Na8AmSi6O18 (R-3m) by r2SCAN shifted to the HSE06 gap -> n_o(589 nm) 1.60, RI at 589 nm (along c) 1.61